Simulation summary

Formula  Space group  Functional  Compression modulus [GPa]
PbGeSeO6  P312  MACE-MPA-0 (machine-learned potential)  102